GGA-PBEsol predicts that LaCuAl₃ [Fmm2, no. 42] has a conventional cell volume (20 atoms) of 383.7 Å³. PET-OMAD-S (machine-learned potential) gives CuAu-I ordered In₀.₅Ga₀.₅As [P4̄m2, no. 115] a conventional cell volume of 101.7 Å³ and a number of atoms in the cell of 4. r²SCAN predicts that NaSr₂MnH₆ [Fm3̄m, no. 225] has a conventional cell volume (Z = 4) of 452.4 Å³. r²SCAN gives LaPtAl [Pnma] a conventional cell volume (Z = 4) of 261.2 Å³. GGA-PBE predicts that γ-TeO₂ has a conventional cell volume of 202.5 Å³ and a number of formula units Z of 4. PET-OMat-S (machine-learned potential) predicts that ScTaFe₄ [P6₃mc, no. 186] has a conventional cell volume of 163.0 Å³, a number of formula units Z of 2 and a volume per atom of 13.58 Å³. r²SCAN+rVV10 predicts that WMoTe₄ [Cmm2, no. 35] has a conventional cell volume of 315.8 Å³ and a number of formula units Z of 2. r²SCAN+rVV10 predicts that Rb2TlAs2Cl9 [P-3m1] has a conventional cell volume (14 atoms) of 381.5 Å³. GGA-PBE predicts that Fe₃Co₂NiB₂ [P2₁, no. 4] has a conventional cell volume of 153.8 Å³ and a number of formula units Z of 2. PET-OMAD-S (machine-learned potential) predicts that Mo₆AlGe [Pm3̄, no. 200] has a conventional cell volume of 118.5 Å³ and a number of formula units Z of 1. r²SCAN predicts that HfBeSi [P63/mmc] has a conventional cell volume of 83.94 Å³ and a number of formula units Z of 2. r²SCAN+D3(BJ) predicts that SrTl2O2 [R-3m] has a conventional cell volume (hexagonal axes, Z = 3) of 309.7 Å³ and a volume per atom of 20.65 Å³.